First-principles data

SevenNet-0 (machine-learned potential) predicts that TiNb3C4 (space group Pm-3m) has a lowest zone-center optical phonon frequency (negative if imaginary) of 112.0 1/cm.
GGA-PBEsol gives Zn4AsPN6 (space group Cm) (+2% biaxial strain in the (010) plane) a lowest zone-center optical phonon frequency (negative if imaginary) of 121.5 1/cm, an average high-frequency dielectric constant of 6.032 and a directionally averaged long-wavelength refractive index of 2.456.
HSE06 gives HfV4W (space group F-43m) (on the lattice of TiV4W) a lowest zone-center optical phonon frequency (negative if imaginary) of 168.5 1/cm.
EAM (force field) gives Ag2Cu5 (space group I4/mmm) (started as I4/mmm) a lowest zone-center optical phonon frequency (negative if imaginary) of 66.57 1/cm.
HSE06 gives In3AlPAs3 (space group R3m) (+3% uniaxial strain along [1-100], other dimensions held) a lowest zone-center optical phonon frequency (negative if imaginary) of 40.56 1/cm.
HSE06 predicts that Mg2Al3InO8 (space group Cm) has a lowest zone-center optical phonon frequency (negative if imaginary) of 44.66 1/cm.
r²SCAN gives CsScS2 (space group R-3m) a lowest zone-center optical phonon frequency (negative if imaginary) of 70.46 1/cm, an average high-frequency dielectric constant of 5.308, a directionally averaged long-wavelength refractive index of 2.304 and an extraordinary minus ordinary refractive index of -0.209.
GGA-PBEsol gives Mo4IrPt3 (space group Amm2) a lowest zone-center optical phonon frequency (negative if imaginary) of 103.3 1/cm, an electron-phonon interaction constant lambda of 0.321 and a mean free path of electrons at 300 K of 7.903 nm.
PET-OMAD-S (machine-learned potential) predicts that Nb2W3 (space group R-3m) has a lowest zone-center optical phonon frequency (negative if imaginary) of 146.1 1/cm.
r²SCAN predicts that CoCu8 (space group I4/mmm) has a lowest zone-center optical phonon frequency (negative if imaginary) of 143.7 1/cm.
GGA-PBEsol gives Ca3Mn2O5 (space group Immm) a lowest zone-center optical phonon frequency (negative if imaginary) of 111.8 1/cm.
optPBE-vdW gives Sb2S2Se (space group R-3m) (at 1.5 GPa) a lowest zone-center optical phonon frequency (negative if imaginary) of 55.89 1/cm.
r2SCAN+rVV10 gives TaGaSeCl4 (space group C2) a lowest zone-center optical phonon frequency (negative if imaginary) of -26.19 1/cm.
GGA-PBEsol gives BaPt3B2 (space group P6/mmm) a lowest zone-center optical phonon frequency (negative if imaginary) of -57.97 1/cm.
GGA-PBEsol gives L12 PtPd3 (space group Pm-3m) a lowest zone-center optical phonon frequency (negative if imaginary) of 139.2 1/cm.
HISS gives Sc2FePd (space group P4/mmm) a lowest zone-center optical phonon frequency (negative if imaginary) of 148.6 1/cm.